DFT results

Calculations on rock-salt ErSb in Fm-3m with r²SCAN yield a cell volume (Z = 4) of 238.7 Å³ and a volume per atom of 29.83 Å³.